{"compound": "orthorhombic Y2TiO5", "space_group": "No. 62", "method": "r2SCAN with HSE06 band edges", "remark": "only lower bounds", "Fermi-level limit for hole doping measured upward from the top of the valence band [eV]": 1.34, "n-type Fermi-level limit below the conduction band edge [eV]": -0.01}
{"compound": "Be1 Cr1 Nd3 S7", "space_group": "No. 173", "system": "absolute temperature 600 K", "method": "r²SCAN", "50% quantile of the κL-weighted phonon frequency distribution [cm-1]": 39, "90% quantile of the κL-weighted phonon frequency distribution [cm-1]": 154}
{"compound": "Ba2Bi3", "space_group": "Immm", "system": "+2% biaxial strain in the (001) plane, other dimensions held", "method": "HSE", "D(E) averaged from about 0.2 eV below to about 0.2 eV above EF [states/eV per atom]": 0.380, "strain energy [meV/atom]": 8.678, "average in-plane stress (tensile positive) [GPa]": 1.680}
{"compound": "Ce1 Cs2 S6 Sc2", "space_group": "No. 12", "method": "r2SCAN + spin-orbit coupling", "r²SCAN energy gap with spin-orbit interaction [eV]": 1.33}
{"compound": "pyroxene LiGe2VO6", "method": "r2SCAN+U", "energy above the hull (EAH) [meV/atom]": 0.0, "theoretical density [g cm⁻³]": 4.49}
{"compound": "Cu4 Mn1 Zn7", "space_group": "No. 2", "method": "r²SCAN", "Mn 3d PDOS at EF (states/eV/Mn atom)": 0.55, "Cu 3d PDOS at EF (states/eV/Cu atom)": 0.072, "Zn 3d PDOS at EF (states/eV/Zn atom)": 0.007}
{"compound": "Ag2 As4 Mg2 Sr3", "space_group": "No. 164", "method": "r²SCAN", "bulk modulus [GPa]": 55}
{"compound": "ZrTi2N4", "space_group": "Cmcm", "system": "neutral Ti vacancy, Ti-rich", "method": "r²SCAN", "formation energy before relaxation [eV]": 12.35, "change in total magnetization [Bohr magnetons]": 0.0}
{"compound": "Fe4 Mn4 Pd1", "space_group": "No. 139", "method": "SevenNet-l3i5 (machine-learned potential)", "remark": "without LO-TO splitting", "highest phonon wavenumber at q = 0 (without LO–TO splitting) [cm-1]": 326}
{"compound": "Se", "system": "(001) film, about 11 Å thick", "method": "HSE06+D3(BJ)", "work function Φ [eV]": 4.93}
{"compound": "W2TiMoTe8", "space_group": "P3m1", "method": "rev-vdW-DF2", "enthalpy of formation [eV per atom]": -0.23}
{"compound": "β-germanium diselenide", "system": "Al_Ge center, Wyckoff 4e, x = 0.33, y = 0.69, z = 0.23", "method": "r2SCAN+rVV10 with HSE06 band edges", "ZPL position for electron capture by a center of charge 0 [eV]": 1.84, "Franck-Condon shift dFC for capture of an electron by a center of charge 0 [eV]": 0.25, "average phonon energy ⟨ħω⟩ for electron trapping at a defect of charge 0 [meV]": 29, "HR factor S, lower limit (e⁻ capture, charge state 0)": 8.5, "classical barrier for electron capture by multiphonon emission at a center of charge 0 [eV]": 2.56, "PL band maximum ħω_max for radiative capture of a CBM electron in charge state 0 [eV]": 1.59}
{"compound": "AgCd2AlO4", "space_group": "I-42m", "system": "holes", "method": "r2SCAN + spin-orbit coupling", "remark": "The undoped crystal's own electrons and holes change the coefficient by 10 μV/K or more up to 10¹⁸ per cm³ at 300 K, up to 10²⁰ at 600 K and up to 10²⁰ at 900 K, and the second set's often at heavier doping and lower temperature too. Those values, of which some even have their sign reversed, hang on the gap, and on giving electrons and holes the same relaxation time. r2SCAN usually makes a gap too narrow. HSE06 gives these bands a gap of 1.34 eV", "thermoelectric power at room temperature and a carrier density of 1e+18 cm⁻³ [μV K⁻¹]": 250, "thermoelectric power at room temperature and a carrier density of 1e+19 cm⁻³ [μV K⁻¹]": 529, "thermoelectric power at room temperature and a carrier density of 1e+20 cm⁻³ [μV K⁻¹]": 342, "thermoelectric power at room temperature and a carrier density of 1e+21 cm⁻³ [μV K⁻¹]": 153}
{"compound": "Br1 Cl1 H4 Hg2 N2", "space_group": "No. 25", "method": "r2SCAN+D3(BJ)", "electron effective mass m* [m0]": 0.51}
{"compound": "ordered In0.25Al0.75Sb0.5As0.5", "space_group": "No. 8", "system": "(010) biaxial strain, ε∥ = +1.6%, ε⊥ = 0", "method": "GGA-PBEsol", "lowest zone-center optical phonon frequency (negative if imaginary) [cm-1]": 39.24}
{"compound": "NaAgZnS2", "space_group": "P3m1", "method": "PET-OMat-S (machine-learned potential)", "remark": "doubtful: the cell is unstable against strain in DFT", "GH [GPa]": 9.64, "E_Hill [GPa]": 26.18, "C11 [GPa]": 54.00, "C12 [GPa]": 32.75, "C13 [GPa]": 12.39, "C33 [GPa]": 55.27}